Calculated properties

compound  functional  result
Ir(001)/PbF₂(111)  r²SCAN+rVV10  film–substrate separation 2.03 angstrom
single-layer antimonene supported on IrTe₂  r²SCAN+rVV10  vertical separation dz at the interface 3.05 angstrom; vacuum level with the sheet relative to that without it -0.777 eV
Zn(0001)/anatase-type TiO₂(001)  r²SCAN+rVV10  film–substrate separation 2.42 angstrom
TiAl(101)/PtSi(111)  r²SCAN+rVV10  film–substrate separation 1.86 angstrom
Ag(001)/TiO2-terminated BaTiO₃(001)  r²SCAN+rVV10  film–substrate separation 2.41 angstrom
Fe(110)/rock salt-type TaN(110)  r²SCAN+rVV10  film–substrate separation 1.85 angstrom
Pt(111)/corundum-type Ga₂O₃(0001)  r²SCAN+rVV10  film–substrate separation 2.15 angstrom
Ir(111)/YSi(111)  r²SCAN+rVV10  film–substrate separation 1.88 angstrom
Ta(110)/Ti-terminated PbTiO₃(100)  r²SCAN+rVV10  film–substrate separation 1.63 angstrom
Os(0001)/CaF₂(110)  r²SCAN+rVV10  film–substrate separation 2.22 angstrom
TiAl(101)/polar orthorhombic hafnia-type ZrO₂(210)  r²SCAN+rVV10  film–substrate separation 1.90 angstrom
Ru(0001) on Sc2Si2O7(111) (thortveitite structure)  r²SCAN+rVV10  film–substrate separation 2.05 angstrom
RuAl(110)/Mg-terminated KMgF₃(001)  r²SCAN+rVV10  film–substrate separation 2.62 angstrom
Tl(0001) on SiO2(001) (α-cristobalite structure)  r²SCAN+rVV10  film–substrate separation 1.26 angstrom
Sn(100)/NaTaO₃(010)  r²SCAN+rVV10  film–substrate separation 2.45 angstrom